First-principles data

At the DFT-r2SCAN level, Li4SnS3 (lithium tin sulfide) (R-3m) shows a total magnetic moment per atom of 0.0 μ_B/atom.